Calculated properties

r2SCAN meta-GGA predicts that a neutral vacancy on the Ge sublattice in Ti₃GeC₂ in P6₃/mmc (Ge-rich) has a formation energy of 1.91 eV.
DFT (PBEsol) predicts that a neutral vacancy on the Pd sublattice (site 1 of 5) in PtPd₁₂Bi₃ in P4/mmm (32-atom cell, μi = μi(pure element)) has a formation energy of 1.70 eV.
DFT (PBEsol) predicts that a neutral vacancy on the Te sublattice (next to 2 Hg, 1 Pb and 3 Sn) in Pb₂Sn₃HgTe₆ in P1̄ (36-atom cell, μi = μi(pure element)) has a formation energy of 0.75 eV.
r2SCAN meta-GGA predicts that a neutral Se vacancy in CuInCr4Se8 in F-43m (site 16e at 0.39 0.39 0.39, Se-rich) has a formation energy of 2.23 eV.